Q: What does r2SCAN+rVV10 give for Y5SbAs4 (I4/m)?
A: The bulk modulus is 79 GPa.

Q: What does Boltzmann equation in r2SCAN give for In3SnO6 (R-3)?
A: The share of the lattice thermal conductivity that is tunnelling between modes at 300 K by the Boltzmann equation in r2SCAN is 10.21 % and the mean width of the phonons, as a share of their frequency, at 300 K by the Boltzmann equation in r2SCAN is 3.33 %.

In the lab, RuO4 (C2/c) shows a formation enthalpy of -240 kJ/mol (monoclinic, 298 K).
Task: estimate the r2SCAN+rVV10 result for RuO4 (C2/c).
Answer: formation energy -0.69 eV per atom

Q: What does r2SCAN give for a neutral Sr vacancy in cubic SrRuO3 (Pm-3m) (Sr-rich) (remark: Another defect let the crystal relax to a form that is 22 meV per atom lower, so the crystal is unstable at 0 K, and these numbers are for the undistorted form)?
A: The unrelaxed formation energy is 6.69 eV.

Task: estimate the r2SCAN+rVV10 result for amorphous Sb43Te57 (remark: a learned potential made the glass).
Answer: density 5.87 g/cm³

Q: What does r2SCAN give for MgIr5Zn6 (Immm)?
A: The mean Bader basin volume (Mg) is 5.2 Å³, the mean Bader basin volume (Ir) is 19.1 Å³ and the mean Bader basin volume (Zn) is 10.8 Å³.

Q: What does the study of adsorption in HSE06+D4 (starting from r2SCAN+rVV10's structures) give for Mg3Si2Se6(0001) surface (P-31c) (slab: large)?
A: The adsorption energy of CO by HSE06+D4 is -0.63 eV.

Task: estimate the r2SCAN+rVV10 result for BaY2Se4 (Pnma).
Answer: mean on site force constant (Ba) 69 N/m, mean on site force constant (Y) 119 N/m and mean on site force constant (Se) 91 N/m

Q: What does r2SCAN give for Ba2AuGa7 (P-4m2)?
A: The states at Fermi level with spin-orbit coupling is 0.35 per eV per atom.

Task: estimate the r2SCAN shifted to the HSE06 gap result for KCu3F8 (C2/m).
Answer: refractive index at 589 nm (at 38° from a) 1.74, refractive index at 589 nm (along b) 1.90 and refractive index at 589 nm (at 44° from c) 2.14

Task: estimate the r2SCAN+rVV10 result for a-C:H (33 at.% H, 2.654 g/cc) (remark: a learned potential made the glass; the glass is under strong stress).
Answer: Cahill-Pohl minimum thermal conductivity at 300 K 2.0 W/(m K), Cahill-Pohl minimum thermal conductivity at high temperature 5.9 W/(m K), longitudinal speed of sound 14.5 km/s and transverse speed of sound 8.66 km/s

Q: What does r2SCAN give for Ni3Zn4 (P63/m)?
A: The formation energy is -0.17 eV per atom.